Sc4Mg3Sn (R-3m) by r2SCAN => worst-axis resistivity scaling figure of merit ρ_0 × λ 23.3 ×10⁻¹⁶ Ω m²
silver tantalum oxide (Ag2Ta4O11) (No. 15) by r2SCAN => E_form -2.6 eV atom⁻¹
Ba2RhPaO6 (Fm-3m) by r2SCAN => electric field gradient V_zz at Ba 0.00 ×10²¹ V/m², electric field gradient V_zz at Rh 0.00 ×10²¹ V/m², electric field gradient V_zz at Pa 0.00 ×10²¹ V/m², electric field gradient V_zz at O 5.72 ×10²¹ V/m², asymmetry parameter of the electric field gradient at O 0.00, size of the O NMR quadrupolar coupling C_Q 3.54 MHz
lanthanum scandium oxide (La3Sc5O12) (No. 230) by r2SCAN shifted to the HSE06 gap => direct optical absorption onset E_onset at 10 μm⁻¹ 6.36 eV, coefficient of direct absorption for 589 nm light 0.00 per μm, ideal PCE at 0.5 μm absorber thickness (direct transitions only) 0.0 %
Al3CuAs2Se2 (No. 115), (114) facet, top layer Al3CuAs2Se2, then Al3CuAs2Se2 by r2SCAN => specific surface energy 0.7 J/m^2
amorphous Si0.67Al0.33O1.83 by r2SCAN+rVV10 (remark: a learned potential made the glass) => Cahill-Pohl minimum thermal conductivity at 300 K 1.1 W/(m·K), high-temperature minimum thermal conductivity (Cahill model) 1.3 W/(m·K), longitudinal elastic wave speed 6.39 km/s, transverse sound velocity 3.78 km/s
CdLi2SiS2Se2 (No. 9) by LDA => harmonic average of the effective mass of holes over crystal directions 0.848 m₀
Y-Pd-Cu compound YPdCu4 (No. 216), (100) facet by r2SCAN => specific surface energy 1.6 J/m^2
PNO (No. 9) by r2SCAN => softest optical mode frequency at q = 0 (negative if unstable) 223.3 cm-1
FeO (iron monoxide) (No. 131), on the lattice of CuO by HSE06 (remark: doubtful) => softest optical mode frequency at q = 0 (negative if unstable) -191.2 cm-1
ordered ZrSiSe0.5S0.5 (No. 99) by r2SCAN => occupation n_3p per S atom 4.6, centroid of the occupied S 3p PDOS (E_F = 0) -4.36 eV
yttrium magnesium titanium sulfide (YMg2Ti3S8) (No. 166) by r2SCAN => electron mass m* in the basal (ab) plane 2.3 m₀, m_e*[001] 1.7 m₀